DFT results

| Compound | Space group | System | Functional | Remark | ΔE_sub [eV] |
|---|---|---|---|---|---|
| Yb2CdS4 | I41/amd | Ag substituting for Cd, 1 in 4 | DFT (PBEsol) | - | 1.70 |
| CaLa₂CoBi | P2/m | point defect Ba_La, 1 in every 12 substituted | DFT (PBEsol) | - | 0.54 |
| RhPt₂ZnO₆ | Cmmm | point defect Cu_Pt, 1 in every 6 substituted | vdW-DF-cx | doubtful: it includes the strain energy of another functional's geometry | 0.66 |
| VW₂Si₆ | I4/mmm | point defect Ta_V, 1 in every 4 substituted | r2SCAN+rVV10 | - | 0.25 |
| HfV3Al2C2 | P3m1 | Ti substituting for V (site 3 of 3), 1 in 12 | PET-MAD-S 1.6 (machine-learned potential) | - | -0.59 |
| V2AlC MAX phase | P63/mmc | S substituting for C, 1 in 8 | TM | doubtful: it includes the strain energy of another functional's geometry | 1.58 |
| Rh₂NiZn₃ | P3̄m1 | point defect Ga_Zn (next to 1 Ni, 7 Rh and 6 Zn), 1 in every 18 substituted | r2SCAN meta-GGA | - | -0.97 |
| Ca₂CuZn₄Ge₃ | C222 | point defect Si_Ge (4-fold site), 1 in every 9 substituted | r2SCAN meta-GGA | - | 0.11 |
| SrGeOSe₂ | P2₁2₁2₁ | point defect Ca_Sr, 1 in every 8 substituted | r2SCAN+D3(BJ) | doubtful: it includes the strain energy of another functional's geometry | 0.37 |
| YScCu₂Ga₂ | P3̄m1 | point defect Zr_Sc, 1 in every 6 substituted | optPBE-vdW | doubtful: it includes the strain energy of another functional's geometry | 0.29 |
| SrSnO₃ | C222₁ | point defect F_O (site 1 of 4), 1 in every 24 substituted | DFT (PBEsol) | - | 0.16 |
| RbSb₂Se₄ | P1̄ | point defect As_Se (site 3 of 4), 1 in every 24 substituted | HSE06 hybrid DFT | doubtful: it includes the strain energy of another functional's geometry | 1.88 |
| L10 AuCu | - | point defect W_Cu, 1 in every 16 substituted | PET-MAD-S 1.6 (machine-learned potential) | - | 2.56 |
| NbS | P3m1 | point defect Bi_Nb, 1 in every 18 substituted | r2SCAN meta-GGA | - | 4.63 |
| FeCo₆Al₅ | C2/m | point defect Cd_Al (site 3 of 3), 1 in every 15 substituted | MACE-MPA-0 (machine-learned potential) | - | 2.47 |
| W₃VS₇Te | P3m1 | point defect Sb_W (site 1 of 3), 1 in every 12 substituted | r2SCAN+D3(BJ) | doubtful: it includes the strain energy of another functional's geometry | 5.36 |
| Hf₂Zr₃TiN₆ | C2/m | point defect Sc_Hf, 1 in every 6 substituted | DFT (PBEsol) | - | -0.59 |
| HfTaS₂Se₂ | C2/m | point defect Br_S, 1 in every 12 substituted | mBEEF | doubtful: it includes the strain energy of another functional's geometry | -0.28 |
| B₅P₂AsSb₂ | R3m | point defect Sn_Sb (site 2 of 2), 1 in every 6 substituted | DFT (PBEsol) | - | 0.55 |
| YPd₅Si | P4/mmm | point defect Cu_Pd (12-fold site), 1 in every 20 substituted | HSE06 hybrid DFT | - | 1.36 |
| Mg₂Cd₃Se₅ | I4̄m2 | point defect Bi_Se (site 1 of 3), 1 in every 25 substituted | PET-OMat-S (machine-learned potential) | - | 2.38 |
| Y₂NiGe₆ | Pm | point defect Hf_Y (10-fold site), 1 in every 8 substituted | PET-OMat-S (machine-learned potential) | - | 0.95 |
| Co₂AlSi₂ | P3̄m1 | point defect Sc_Al, 1 in every 9 substituted | DFT (PBEsol) | - | 0.47 |
| Pb₃SnSSe₃ | Pmm2 | point defect As_Se (site 2 of 3), 1 in every 12 substituted | SevenNet-l3i5 (machine-learned potential) | - | 0.96 |